First-principles data

| Formula | Space group | System | Method | Remark | Result |
|---|---|---|---|---|---|
| BaSi$_{7}$N$_{10}$ | Pc, #7 | substitutional Mn on the Si site, on the 2a site, fractional coordinates 0.42, 0.03, 0.34 | r2SCAN with HSE06 band edges | further charges may be stable | zero phonon line (electron capture at charge 0) 2.83 eV; relaxation energy (electron capture at charge 0) 1.04 eV; mean phonon energy (electron capture at charge 0) 82 meV; lower bound on the Huang Rhys factor (electron capture at charge 0) 12.6; classical barrier to nonradiative capture (electron capture at charge 0) 0.77 eV; emission peak if radiative (electron capture at charge 0) 1.79 eV |
| B2 TbMg(100) contact on monoclinic La$_{2}$Si$_{2}$O$_{7}$(011) | - | - | r2SCAN+rVV10 with HSE06 band edges | this method failed a lab check: a barrier's change between two metals on one substrate; 4f levels left out | electron barrier 1.67 eV; hole barrier 5.28 eV |